We ran r2SCAN with spin–orbit coupling on holes in Sr$_2$LiGe$_3$ in Fmmm (remark: The undoped crystal's own electrons and holes change the coefficient by 10 μV/K or more up to 10²⁰ per cm³ at 300 K, up to 10²¹ at 600 K and up to 10²¹ at 900 K, and the second set's often at heavier doping and lower temperature too. Those values, of which some even have their sign reversed, hang on the overlap, and on giving electrons and holes the same relaxation time. r2SCAN can close a real gap. HSE06 gives these bands no gap) and found that its Seebeck coefficient at 300 K (doping 1e+18 per cm³) is -7 μV/K, its Seebeck coefficient at 300 K (doping 1e+19 per cm³) is -7 μV/K, its Seebeck coefficient at 300 K (doping 1e+20 per cm³) is -6 μV/K and its Seebeck coefficient at 300 K (doping 1e+21 per cm³) is 10 μV/K.